Calculated properties

wolframite-type manganese(II) molybdate by RPBE → unit-cell parameter a 4.826 Å, cell parameter along the b axis 5.935 Å, cell length c 4.997 Å, lattice angle β 90.89 degrees
Cs2NaFeF6 (Fm-3m) by r2SCAN+U → rms atomic displacement of cesium per Cartesian direction at 0 K 0.042 Å, rms atomic displacement of sodium per Cartesian direction at 0 K 0.070 Å, rms atomic displacement of iron per Cartesian direction at 0 K 0.042 Å, rms atomic displacement of fluorine per Cartesian direction at 0 K 0.067 Å